Calculated properties

Task: estimate the r²SCAN result for Ba$_6$Y$_2$Cr$_4$O$_{15}$ (C2, monoclinic).
Answer: total spin moment per formula unit 0.00 μB

Q: What does r²SCAN give for BaPtGe$_3$ (I4mm, tetragonal)?
A: The total spin moment is 0.00 μB per formula unit.

Q: What does GGA-PBE give for Ta$_3$VSe$_8$ (P3m1, trigonal) (remark: another spin order may be lower)?
A: The magnetic moment is 0.98 μB/formula unit.

Task: estimate the r2SCAN+rVV10 result for CsCr$_2$NS$_2$ (Pmm2, orthorhombic).
Answer: total magnetization per formula unit 0.00 μB

Task: estimate the r²SCAN result for TaNbN (P4/nmm).
Answer: magnetic moment 0.00 μB per formula unit

Q: What does r²SCAN give for Y$_3$InBi$_4$ (Pm$\bar{3}$m, cubic)?
A: The magnetic moment is 0.00 μB per formula unit.

Q: What does r²SCAN give for LaY2Mg2 (I4/mmm)?
A: The net magnetic moment is 0.67 μB per formula unit.

Q: What does r²SCAN give for Nb$_2$Co$_{12}$As$_7$ (P$\bar{6}$, hexagonal)?
A: The magnetic moment is 10.81 μB per formula unit.

Task: estimate the GGA-PBEsol result for PbCu$_{16}$Be$_7$Ge$_8$Te$_{32}$ (P$\bar{4}$, tetragonal).
Answer: magnetic moment 0.00 μB per formula unit

Q: What does r²SCAN give for AlSbO4 (Pnc2)?
A: The magnetic moment is 0.00 μB/formula unit.

Q: What does r²SCAN give for Ba$_2$ScGaS$_5$ (Ima2, orthorhombic)?
A: The magnetic moment is 0.00 μB per formula unit.

Task: estimate the r2SCAN0 result for palmierite-type Ba3Nb2O8 (R-3m).
Answer: magnetic moment per formula unit 0.00 μB

Task: estimate the HSE result for Ca$_2$TiGeO$_6$ (C2/m, monoclinic).
Answer: total spin moment per formula unit 0.00 μB

Q: What does r²SCAN give for Li$_5$SrO$_2$N (P6$_3$/mmc, hexagonal)?
A: The total magnetic moment is 0.00 μB per formula unit.

Q: What does r²SCAN give for K$_2$TaNbO$_6$ (Pm, monoclinic)?
A: The total spin moment is 0.00 μB per formula unit.

Q: What does PBEsol+SOC give for Sr$_2$Co$_3$Ge (R$\bar{3}$m, rhombohedral) (remark: another spin order may be lower)?
A: The net moment is 2.16 μB/formula unit.